Computed values

crystal & symmetry & functional & remark & magnetic moment [μB per formula unit] \\
\hline
tetragonal Zr₄LaBa₃Sb₄ & P4/nmm & r²SCAN & the magnetic order is undecided & 0.61 \\
rhombohedral EuC₂O₂N₂ & R3c & r²SCAN & - & 7.0 \\
cubic Cd₂Pt₃P & P4₁32 & r²SCAN & - & 0.00 \\
Sr2Ru3O8 & C2/m & r²SCAN & - & 0.00 \\
Sc8Zr16AuC20SCl6 & P3m1 & r²SCAN & - & 0.00 \\
A15 AuTi₃ & - & optB88-vdW & - & 0.00 \\
hexagonal RhCe₂Si₃ & P6/mmm & r²SCAN & - & 1.28 \\
orthorhombic CoFeB₂ & Pmn2₁ & WC & - & 1.15 \\
monoclinic SnZrO₄ & P2/c & r²SCAN & - & 0.00 \\
orthorhombic Ag₂SiTe₃ & Cmc2₁ & r2SCAN+rVV10 & - & 0.00 \\
LaRuBiO6 & P312 & r2SCAN+rVV10 & another spin order may be lower & 2.00 \\
monoclinic IrCaTl₂O₆ & P2₁/c & r²SCAN & - & 1.14 \\
rhombohedral MoNa₂Br₆ & R3̄ & r2SCAN+rVV10 & - & 2.00 \\
monoclinic lanthanum sulfide bromide & P2₁/c & r2SCAN+rVV10 & - & 0.00 \\
orthorhombic NiMg₃Si₂O₈ & Pmc2₁ & r²SCAN & another spin order may be lower & 2.02 \\
monoclinic Mo₂CrNa₃O₆ & C2/m & HSE06 & not the ground state & 3.0 \\
tetragonal BiIn₄As₃ & I4̄2m & r2SCAN+rVV10 & - & 0.00 \\
hexagonal Ta₂S₃ & P6₃22 & r²SCAN & - & 0.00 \\
tetragonal yttrium nickel borocarbide & I4/mmm & PBE+D3 & - & 0.00 \\
Rh2Te3 & R-3c & r²SCAN & - & 0.00 \\
Cr2AlTaSe6 & R3 & rSCAN & another spin order may be lower & 4.06 \\
CuNi6O12 & Imm2 & r²SCAN & - & 1.00 \\
orthorhombic V₂SrO₅ & P2₁2₁2₁ & r2SCAN+U & - & 2.0 \\
orthorhombic TiVO₄ & Cmmm & PBE & - & 1.00 \\